Simulation summary

[DFT-r2SCAN] NbNi3 (P63/mmc): unit cell volume = 96.24 Å³, number of atoms in the cell = 8
[MACE-MPA-0 (machine-learned potential)] trigonal Al2Ti4CN (P-3m1): volume of the conventional unit cell (8 atoms) = 108.2 Å³
[PET-OMat-S (machine-learned potential)] tetragonal Al5AgCo4 (P4/mmm): unit cell volume = 125.9 Å³, number of formula units Z = 1
[DFT-PBE] orthorhombic WTaC2 (Pmm2): cell volume = 44.27 Å³, number of formula units Z = 1, volume per atom = 11.07 Å³
[r2SCAN+D3(BJ)] monoclinic Sn2TaZrSe8 (P2/m): unit cell volume (Z = 1) = 308.2 Å³
[DFT-HSE06] monoclinic Ga8Ni3CoBa4 (Cm): unit cell volume = 701.3 Å³, number of formula units Z = 2
[MACE-MPA-0 (machine-learned potential)] rhombohedral Zn2Cu3O5 (R-3m): unit-cell volume (hexagonal axes, Z = 3) = 296.3 Å³, volume per atom = 9.878 Å³
[DFT-HSE06] rhombohedral Ga5N4Sb (R3m): volume of the conventional unit cell (hexagonal axes, Z = 3) = 430.8 Å³
[PET-OMAD-S (machine-learned potential)] monoclinic AlCsSe2 (C2/c): volume of the conventional unit cell (16 atoms) = 531.0 Å³
[DFT (LDA)] ScAu2Mg (Fm-3m): unit cell volume (Z = 4) = 278.1 Å³
[DFT-r2SCAN] YHgInS4 (Imma): conventional cell volume = 688.2 Å³, number of atoms in the cell = 28, volume per atom = 24.58 Å³
[PET-OMat-S (machine-learned potential)] antiperovskite InSc3C: unit cell volume (Z = 1) = 94.59 Å³, volume per atom = 18.92 Å³
[DFT-HSE06] Mg6SeS5 (C2/m): unit cell volume = 432.0 Å³, number of formula units Z = 2
[DFT-r2SCAN] monoclinic AuAg2Na3C6 (C2/m): cell volume V (24 atoms) = 437.6 Å³
[DFT-r2SCAN] hexagonal Mo3Ca2As3 (P-6m2): unit cell volume (Z = 2) = 335.5 Å³
[SevenNet-0 (machine-learned potential)] orthorhombic MnHf3N (Cmcm) (remark: doubtful: it relaxed to a cell whose proportions differ from the given one's by over 8%): cell volume = 316.1 Å³, number of atoms in the cell = 20